First-principles data

Task: estimate the r2SCAN + SOC result for triclinic C$_3$H$_7$ClN$_8$ (space group P$\bar{1}$, triclinic).
Answer: spin splitting of the valence band 0.00 meV, spin-splitting parameter α of the valence band 0.00 eV Å, conduction band spin-splitting energy 0.00 meV and linear spin-splitting coefficient of the conduction band 0.00 eV Å

Task: estimate the r2SCAN + SOC result for monoclinic F$_5$InSr (space group C2/c, monoclinic).
Answer: spin splitting of the valence band 0.00 meV, spin-splitting parameter α of the valence band 0.00 eV Å, conduction band spin-splitting energy 0.00 meV and linear spin-splitting coefficient of the conduction band 0.00 eV Å

Task: estimate the r2SCAN + SOC result for monoclinic C$_6$H$_{15}$BrN$_2$O$_4$ (space group P2$_1$, monoclinic).
Answer: spin splitting of the valence band 6 meV and conduction band spin-splitting energy 0.00 meV

Task: estimate the r2SCAN + SOC result for Li2BaHfS4 (space group I-42m).
Answer: spin splitting of the valence band 0.00 meV, spin-splitting parameter α of the valence band 0.06 eV Å and conduction band spin-splitting energy 81 meV

Task: estimate the r2SCAN + SOC result for monoclinic Rb$_2$Sc$_2$Te$_6$Zr (space group C2/m, monoclinic).
Answer: spin splitting of the valence band 0.00 meV, spin-splitting parameter α of the valence band 0.00 eV Å, conduction band spin-splitting energy 0.00 meV and linear spin-splitting coefficient of the conduction band 0.00 eV Å

Task: estimate the r2SCAN + SOC result for monoclinic Mg$_2$Na$_3$O$_{16}$P$_5$ (space group P2/c, monoclinic).
Answer: spin splitting of the valence band 0.00 meV, spin-splitting parameter α of the valence band 0.00 eV Å, conduction band spin-splitting energy 0.00 meV and linear spin-splitting coefficient of the conduction band 0.00 eV Å

Q: What does r2SCAN + SOC give for monoclinic C$_8$H$_6$N$_3$NaO$_2$ (space group C2/c, monoclinic)?
A: The spin splitting of the valence band is 0.00 meV, the spin-splitting parameter α of the valence band is 0.00 eV Å, the conduction band spin-splitting energy is 0.00 meV and the linear spin-splitting coefficient of the conduction band is 0.00 eV Å.

Task: estimate the r2SCAN + SOC result for ZnScGaO4 (space group Imma).
Answer: spin splitting of the valence band 0.00 meV, spin-splitting parameter α of the valence band 0.00 eV Å, conduction band spin-splitting energy 0.00 meV and linear spin-splitting coefficient of the conduction band 0.00 eV Å